| crystal | space group | method | result |
|---|---|---|---|
| orthorhombic Al9Ir3La2 | Cmcm | r²SCAN | mean linear thermal expansion coefficient at 300 K within the full quasi-harmonic approximation (r2SCAN) 9.3 10⁻⁶/K; fraction of the positive contribution to thermal expansion canceled by modes with negative Grüneisen parameters at 300 K (r2SCAN) 0.0 % |
| rhombohedral PtHgCl6 | R-3 | r2SCAN+rVV10, fully quasi-harmonic | mean linear thermal expansion coefficient at 300 K within the full quasi-harmonic approximation (r2SCAN) 18.8 10⁻⁶/K |
| Sr-åkermanite (MgSr2Si2O7) | P-42_1m | r²SCAN | mean linear thermal expansion coefficient at 300 K within the full quasi-harmonic approximation (r2SCAN) 9.4 10⁻⁶/K; fraction of the positive contribution to thermal expansion canceled by modes with negative Grüneisen parameters at 300 K (r2SCAN) 0.0 % |
| CaAgAs | Pnma | r²SCAN | mean linear thermal expansion coefficient at 300 K within the full quasi-harmonic approximation (r2SCAN) 20.7 10⁻⁶/K; fraction of the positive thermal expansion cancelled by negative-Grüneisen phonons at 300 K (r2SCAN) 0.0 % |
| tetragonal BiCaK | P4/nmm | r2SCAN+rVV10 | mean linear thermal expansion coefficient at 300 K within the full quasi-harmonic approximation (r2SCAN) 26.4 10⁻⁶/K; fraction of the positive contribution to thermal expansion canceled by modes with negative Grüneisen parameters at 300 K (r2SCAN) 0.0 %; adiabatic compression heating coefficient at 300 K calculated with r²SCAN including dispersion 20.7 K/GPa |
| Cs4BeP2 | R-3m | r2SCAN+rVV10, fully quasi-harmonic | mean linear thermal expansion coefficient at 300 K within the full quasi-harmonic approximation (r2SCAN) 30.3 10⁻⁶/K |